Simulation summary

## AuCr2MnN (space group Pmm2, No. 25)
r²SCAN results
second-order elastic constant C11: 289 GPa
second-order elastic constant C12: 80.3 GPa
second-order elastic constant C13: 73.5 GPa
second-order elastic constant C22: 259 GPa
second-order elastic constant C23: 80.1 GPa
second-order elastic constant C33: 275 GPa

## Al3La2Mg (space group P63/mmc, No. 194)
r²SCAN results
electric field gradient (EFG) Vzz at lanthanum nuclei: 14.9 ×10²¹ V/m²
La quadrupolar asymmetry parameter ηQ: 0.00
modulus of the lanthanum nuclear quadrupole coupling e²Qq/h: 74.2 MHz
highest pure quadrupole resonance frequency of lanthanum: 15.9 MHz
electric field gradient (EFG) Vzz at magnesium nuclei: 0.25 ×10²¹ V/m²
Mg quadrupolar asymmetry parameter ηQ: 0.00

## O12SSi2Ta2 (space group Cc, No. 9)
r²SCAN results
me* at 14° from a: 4.6 m_e
electron effective mass at 14° from the normal to the ab plane: 5.5 m_e
me* along b: 10 m_e

## Ta5W2Mo2B2 (space group Cmmm), (010) surface
r²SCAN results
E_surf: 3.87 J m⁻²

## ullmannite-type PdSbTe
HSE results
theoretical bandgap: 0.00 eV
experimental value: PdSbTe (cobaltite type): band gap 0 eV (a metal, no gap)

## CuAu-ordered InAlAs2 (space group P-4m2)
r²SCAN and r²SCAN+rVV10 results
remark: signs depend on the cell's orientation
r51^ion: -0.42 pm/V
r13^ion: -0.82 pm/V

## Ce4O11Y2 (space group P-4m2, No. 115)
HSE results
theoretical direct gap Eg^dir: 3.50 eV
bandgap calculated with spin–orbit coupling (SOC): 3.42 eV

## Al2CN2O2 (space group Cmc21, No. 36)
HSE results
theoretical bandgap: 5.04 eV

## GaO6PdRh (space group P42nm, No. 102)
r²SCAN results
theoretical direct gap Eg^dir: 0.39 eV

## IrLa (space group Cmcm, No. 63)
r²SCAN results
DOS(EF) (with SOC): 0.24 per eV per atom
cohesive energy with SOC: 5.83 eV per atom

## wurtzite AlP (space group P63mc, No. 186)
r²SCAN results
theoretical direct gap Eg^dir: 2.90 eV
experimental value: AlP (phase not stated): smallest direct gap 3.62 eV (77 K)

## BiI3 (space group P-31m, No. 162)
r²SCAN + spin-orbit coupling results
energy separation of the spin-split valence bands: 0.00 meV
valence-band spin-splitting coefficient α: 0.00 eV Å
conduction band spin-splitting energy: 0.00 meV
spin-splitting parameter α of the conduction band: 0.00 eV Å

## ThCu3Al2 (space group Cmmm)
r²SCAN results
electric field gradient (EFG) Vzz at thorium nuclei: -2.45 ×10²¹ V/m²
Th quadrupolar asymmetry parameter ηQ: 0.65
modulus of the thorium nuclear quadrupole coupling e²Qq/h: 184 MHz
highest pure quadrupole resonance frequency of thorium: 51.5 MHz
electric field gradient (EFG) Vzz at aluminum nuclei: 0.64 ×10²¹ V/m²
Al quadrupolar asymmetry parameter ηQ: 0.71

## F8Na2NpPb (space group Pmmm, No. 47)
r²SCAN results
μ_Np: 2.61 μB

## PbRb2S4Th (space group P2/m, No. 10), Sn_Pb center, 1 in 4
HSE results
theoretical largest energy gap near the Fermi level: 2.303 eV
theoretical gap between the highest occupied and lowest unoccupied levels: 2.303 eV

## S4Tm2Yb (space group Pnma, No. 62)
r²SCAN results
remark: 4f levels left out
DOS(EF) (with SOC): 0.65 per eV per atom

## Ac3K4S8U (space group R-3m, No. 166)
r²SCAN+rVV10 results
formation energy: -2.08 eV per atom

## AgCsGa2I8 (space group P-3, No. 147)
r²SCAN+rVV10 results
E above hull: 2 meV per atom
cohesive energy of the solid: 2.56 eV per atom
density: 4.91 g/cm^3
formation energy E_f calculated with spin–orbit coupling (SOC): -0.746 eV per atom

## BeTe (space group R-3m)
r²SCAN+rVV10 results
average electron effective mass: 0.38 m_e

## Ba2ZnS2F2 (space group P-4m2)
r²SCAN results
occupation n_5p per Ba atom: 5.9
occupied Ba 5p band centre relative to the VBM: -11.59 eV
occupation n_3d per Zn atom: 10
occupied Zn 3d band centre relative to the VBM: -6.04 eV
occupation n_3p per S atom: 5.3
occupied S 3p band centre relative to the VBM: -1.38 eV

## LaOTe (space group Cmce, No. 64)
SevenNet-l3i5 (machine-learned potential) results
formation energy: -2.46 eV per atom

## Ag4CuF5(100) surface (space group I4/m, No. 87), F termination above Ag
r²SCAN results
site-projected magnetic moment of the outermost Cu atoms: 0.84 μB

## HoCuS2 (space group Pnma), F on S's site, site 4c at 0.3 0.25 0.26, in the growth that favours it most
r²SCAN with HSE06 band edges results
formation energy for EF in the middle of the band gap: 1.57 eV

## GeN5TaY2 (space group Cmc21, No. 36)
r²SCAN results
average electron effective mass: 0.41 m_e